DFT-r2SCAN gives Y2Sc4Al3N3 (space group C2/c, no. 15) a per-atom electron population of the occupied N(2p) states of 4.2 and an occupied N 2p band center relative to the Fermi level of -3.89 eV.
r2SCAN shifted to the HSE06 gap gives BaGdCuO2(BO3) (space group P4bm, no. 100) a photon energy hν at the 1 per micron onset of direct absorption of 3.74 eV, a theoretical onset energy in excess of the band gap E_g of 0.84 eV, a photon energy hν at the 10 per micron onset of direct absorption of 3.74 eV, an α at 589 nm (direct transitions only) of 0.00 per μm and a theoretical maximum power conversion efficiency of a 0.5 μm thick solar cell from direct absorption of 0.3 %.
DFT-r2SCAN gives AgSbO3 (silver metaantimonate) (space group Pnn2, no. 34) (temperature: 300) a phonon thermal conductivity along the c axis at 300 K from r2SCAN Boltzmann transport calculations of 0.74 W/m-K.
DFT-PBEsol predicts that FeB-type titanium monosilicide (space group Pnma, no. 62) (shear strain of +1.5% between the [010] and [001] directions) has a theoretical E_gap of 0.00 eV. Experimentally, unstrained TiSi (Pnma) has a band gap of 0 eV (metallic, no gap).
a dielectric-dependent hybrid+SOC predicts that SrZrO3/BiY0.75Sc0.25O3, (001) orientation, at the in-plane lattice constant of Ca0.5Pb0.5ZrO3 (remark: this method failed a lab check: barrier for electrons) has a conduction band lineup (second layer measured from the first layer) of -0.916 eV.
DFT-r2SCAN gives PdPtAg2 (space group R3m) a palladium 4d density of states at the Fermi energy per eV per palladium atom of 0.70, a platinum 5d density of states at the Fermi energy per eV per platinum atom of 0.52 and a silver 4d density of states at the Fermi energy per eV per silver atom of 0.036.
DFT-PBEsol predicts that the ScPd4Au3 (100) surface (space group I4/mmm, no. 139) (8.2 Å thick layer) has a surface IP of 4.88 eV.
DFT-r2SCAN gives Y3MnS6 (space group Cmc2_1, no. 36) a G-modulus of 23.6 GPa, a Young's modulus of 63.3 GPa, a Poisson ratio (ν) of 0.34, a density ρ of 3.73 g/cm^3, a bulk modulus of 67.4 GPa and an elastic anisotropy (universal index) of 1.4.
r2SCAN+rVV10 gives the Mössbauer hyperfine parameters of 121Sb in Sb3NS3 (space group P6_3/m, no. 176) a Sb isomer shift relative to InSb of -5.34 mm/s, an electric quadrupole interaction parameter eQV_zz for antimony of 13.15 mm/s, an EFG V_zz (Sb) of -30.0 ×10²¹ V/m² and an EFG asymmetry (Sb) of 0.16.
DFT-r2SCAN predicts that the Ta6IrAu (210) surface (space group Pm-3, no. 200) has an electron work function of 4.33 eV.
DFT-HSE06 gives a substitutionally disordered alloy of Ca2Ga0.5Al1.5O5 (space group Ima2, no. 46) a theoretical fundamental gap including spin–orbit effects of 4.97 eV and a theoretical band gap bowing parameter of 0.08 eV.
DFT-r2SCAN predicts that Mg5(BO3)3F (space group Pnma, no. 62) has a r.m.s. amplitude of vibration of magnesium parallel to the a axis at 298 K of 0.072 Å, an rms displacement u_rms of Mg along [010] at T = 298 K of 0.069 Å, an rms thermal displacement of Mg atoms parallel to c at 298 K of 0.070 Å, a r.m.s. amplitude of vibration of boron parallel to the a axis at 298 K of 0.069 Å, an rms displacement u_rms of B along [010] at T = 298 K of 0.068 Å and an rms thermal displacement of B atoms parallel to c at 298 K of 0.060 Å.
HSE06+D3 predicts that MgCd2ZnTe4 (space group I-4) has a theoretical E_g^dir of 2.27 eV, a theoretical fundamental gap including spin–orbit effects of 1.98 eV, a density ρ of 5.43 g/cm^3 and a decomposition energy (negative if stable) of 22 meV per atom.
r2SCAN+SOC predicts that Ni7Pd (space group P-6m2) has a spin magnetization of 0.75 T.
DFT-r2SCAN predicts that Ni2Sc3B2N3 (space group I4/mmm, no. 139) has a G-modulus of 125 GPa, a Young's modulus of 314 GPa, a Poisson ratio (ν) of 0.26, a density ρ of 5.07 g/cm^3, a bulk modulus of 214 GPa and an elastic anisotropy (universal index) of 0.32.
PET-MAD-S 1.6 (machine-learned potential) gives Mg4TaNbN6 (space group Cm, no. 8) a bulk modulus K of 118 GPa.
DFT-r2SCAN predicts that Ac2Sb3S2 (space group Cmcm, no. 63) has a mean atomic volume of 29.6 Å³/atom.
DFT-HSE06 predicts that Ga11O15N (space group P1, no. 1) has a theoretical fundamental gap including spin–orbit effects of 3.49 eV.
DFT-r2SCAN gives the PdTl2 (110) surface (space group I4/mcm, no. 140) (remark: on the first side of (110), O next to Tl, H to Pd) a DFT-r2SCAN energy of side-by-side H2O dissociation products of 0.29 eV.
r2SCAN+U gives Li4MnWO6 (space group C2, no. 5) an E above hull of 37 meV per atom and a density ρ of 5.33 g/cm^3.
DFT-r2SCAN gives Y3RuGa3Ge2 (space group P-62m, no. 189) a bulk modulus K of 93 GPa.
r2SCAN shifted to the HSE06 gap gives PbMgO3 (space group R3c, no. 161) a static index of refraction (electronic only) of 2.23, an ion-clamped dielectric constant of 4.99, a 589 nm refractive index of 2.47, a Δn (long-wavelength limit) of 0.103, a double refraction for 589 nm light of 0.154 and a photon energy hν at the 1 per micron onset of direct absorption of 2.21 eV.
DFT-r2SCAN gives YRhTe (space group F-43m, no. 216) a per-atom electron population of the occupied Te(5p) states of 4.3 and a centroid of the occupied Te 5p PDOS (E_VBM = 0) of -4.41 eV.
DFT-r2SCAN gives Zr6MnIr5 (space group Cmmm, no. 65) a per-atom electron population of the occupied Zr(4d) states of 3.0, an occupied Zr 4d band center relative to the Fermi level of -3.15 eV, a per-atom electron population of the occupied Mn(3d) states of 5.8, an occupied Mn 3d band center relative to the Fermi level of -2.16 eV, a per-atom electron population of the occupied Ir(5d) states of 8.0 and an occupied Ir 5d band center relative to the Fermi level of -3.49 eV.